Calculated properties

## Fe6OF11 (space group Amm2, no. 38)
r2SCAN+U results
electron DOS effective mass: 16 m₀
conduction band effective density of states N_c at 300 K: 1.6e+21 cm⁻³
spacing of the two lowest conduction bands in the spin channel of the CBM: 0.04 eV
energy of the opposite-spin conduction band minimum above the CBM: 2.05 eV
valence-band hole effective mass: 20 m₀
effective hole mass for density of states calculations: 11 m₀

## ordered K0.5Na0.5MnF3 (space group Cm, no. 8)
r2SCAN+U results
electron DOS effective mass: 0.54 m₀
conduction band effective density of states N_c at 300 K: 1e+19 cm⁻³
spacing of the two lowest conduction bands in the spin channel of the CBM: 1.76 eV
valence-band hole effective mass: 15 m₀
effective hole mass for density of states calculations: 21 m₀
effective density of states in the valence band at 300 K: 2.3e+21 cm⁻³

## AgIn2F7 (space group R-3m)
DFT-r2SCAN results
electron DOS effective mass: 0.43 m₀
conduction band effective density of states N_c at 300 K: 7e+18 cm⁻³
energy separation between the two lowest conduction bands: 1.62 eV
valence-band hole effective mass: 16 m₀
effective hole mass for density of states calculations: 25 m₀
effective density of states in the valence band at 300 K: 3.2e+21 cm⁻³

## SrCuScTeS2 (space group Cmcm, no. 63)
DFT-r2SCAN results
electron DOS effective mass: 1.3 m₀
conduction band effective density of states N_c at 300 K: 3.8e+19 cm⁻³
energy separation between the two lowest conduction bands: 0.15 eV
valence-band hole effective mass: 0.46 m₀
effective hole mass for density of states calculations: 1.5 m₀
effective density of states in the valence band at 300 K: 4.6e+19 cm⁻³

## Li7VN4 (space group P42/nmc, no. 137)
DFT-r2SCAN results
electron DOS effective mass: 2.1 m₀
conduction band effective density of states N_c at 300 K: 7.5e+19 cm⁻³
energy separation between the two lowest conduction bands: 0.52 eV
valence-band hole effective mass: 1.3 m₀
effective hole mass for density of states calculations: 1.4 m₀
effective density of states in the valence band at 300 K: 4e+19 cm⁻³